When Ca2PaScP4 (P2/m, #10) is calculated with DFT (r2SCAN), the mean electron effective mass is 0.42 electron masses.

We ran DFT (r2SCAN) on PbCu2F6 (C2/m, #12) and found that its mean electron effective mass is 25.00 electron masses.

We ran HSE12 on BaSrAg4S4 (C2/m) and found that its mean electron effective mass is 0.22 electron masses.

We ran DFT (LDA) on ZnGePAs (Cc) and found that its mean electron effective mass is 0.05 electron masses.

When NiGeO3 (R-3) is calculated with r2SCAN+rVV10, the mean electron effective mass is 1.64 electron masses.

When a sheet of Janus SnSSe (P3m1) (5 layers) is calculated with DFT (LDA), the mean electron effective mass is 0.34 electron masses.

When Sr2BiNbO6 (C2/m) is calculated with DFT (PBEsol), the mean electron effective mass is 0.47 electron masses.

When SrLa2HfO6 (R-3) is calculated with DFT (PBEsol), the mean electron effective mass is 0.54 electron masses.

When C4H5IN2O (P-1, #2) (external pressure of 8 GPa) is calculated with r2SCAN+D3(BJ), the mean electron effective mass is 1.87 electron masses.

We ran r2SCAN+rVV10 on Ca2Al(OH)6Br·2H2O (P-1) and found that its mean electron effective mass is 0.50 electron masses.

When InAl3SbAs3 (P3m1, #156) is calculated with DFT (r2SCAN), the mean electron effective mass is 0.12 electron masses.

We ran DFT (PBEsol) on NaBeAs (P4/nmm, #129) (remark: doubtful) and found that its mean electron effective mass is 0.34 electron masses.

When LiTl2AgSe4 (I-4, #82) is calculated with r2SCAN+rVV10, the mean electron effective mass is 0.09 electron masses.

When C4Br4S3 (P-1) (on the lattice of C4Cl4S3) is calculated with HSE06+D3(BJ), the mean electron effective mass is 1.38 electron masses.

When Cu2AsO5 (Cmcm) is calculated with DFT (r2SCAN), the mean electron effective mass is 3.00 electron masses.

When GeSc4STe6 (P-3m1) is calculated with r2SCAN+rVV10 (remark: doubtful: the gap is so narrow that the bands may be inverted), the mean electron effective mass is 0.80 electron masses.

When BaHfCl6 (C2/c, #15) is calculated with r2SCAN+rVV10, the mean electron effective mass is 3.40 electron masses.

When Zn2SeS (P-4m2, #115) (SL with (m, n) = (2, 2)) is calculated with DFT (LDA), the mean electron effective mass is 0.11 electron masses.

We ran r2SCAN+rVV10 on C11H20N2O2 (Pc, #7) and found that its mean electron effective mass is 7.80 electron masses.

When PuClF (P-6m2) is calculated with DFT (r2SCAN), the mean electron effective mass is 4.60 electron masses.

We ran DFT (PBEsol) on BeHgSi2As4 (I-4, #82) (remark: doubtful) and found that its mean electron effective mass is 0.27 electron masses.

When MgHfF6 (P-31c, #163) is calculated with MVS (remark: doubtful), the mean electron effective mass is 4.73 electron masses.

When SbScSeSTe (Cm, #8) is calculated with rVV10, the mean electron effective mass is 0.91 electron masses.